Simulation summary

| Crystal | Space group | System | Theory | Remark | Result |
|---|---|---|---|---|---|
| CuMnO6Te | P42nm | - | r²SCAN | - | volume magnetization μ0M 0.25 T; degree of spin polarisation at the Fermi energy 100 % |
| film of Bi2GeO5(100) (Cmc21) on AlP(100) (F-43m) | - | - | r²SCAN+rVV10 | - | interface separation energy 2.52 J/m2; smallest cross-interface atomic separation 1.72 angstrom; dipole-induced potential shift at the interface 1.10 eV |
| BDy3Pb | Pm-3m | - | GGA-PBEsol | - | volume 24.5 A^3/atom |
| Ba2O8Si3 | P21 | - | r²SCAN | - | 5p orbital population per Ba atom (occupied states) 5.9; occupied Ba 5p band centre relative to the VBM -10.04 eV; 3p orbital population per Si atom (occupied states) 0.9; occupied Si 3p band centre relative to the VBM -4.42 eV; 2p orbital population per O atom (occupied states) 5.2; occupied O 2p band centre relative to the VBM -2.46 eV |
| Pt3AgSn4 | P-3m1 | (01-11) surface | r²SCAN | - | specific surface energy 0.86 J/m2 |
| antifluorite Li2S | - | - | r²SCAN | - | relative energy of the rutile phase 113 meV per atom |
| Cr2Ni5Pt | I4/mmm | - | MACE-MPA-0 (machine-learned potential) | - | compression modulus 192 GPa |
| AuI4KO12 | C2 | oxygen vacancy defect (Vac_O), 4c site (0.03, 0.43, 0.2) | DD-RSH-CAM | further charges may be stable | ε(2+/0) − Ev 2.55 eV; Ec − ε(2+/0) 2.51 eV |